Simulation summary

r²SCAN predicts that Ta2V3W6 (C2/m) has a plasma frequency ω_p of 5.54 eV, a r.m.s. Fermi speed of 5.41 ×10⁵ m/s, a bulk resistivity × electron mean free path of 9.70 ×10⁻¹⁶ Ω m², a minimum unscreened plasma frequency of 5.15 eV, a largest principal plasma frequency of 6.05 eV and a figure of merit ρλ along the optimal transport axis of 8.37 ×10⁻¹⁶ Ω m². r²SCAN+rVV10 gives Na2AgInBr6 (R3) a convex hull distance ΔE_hull of 23 meV per atom, an atomization energy per atom of 2.88 eV atom⁻¹ and a mass density of 4.41 g/cc.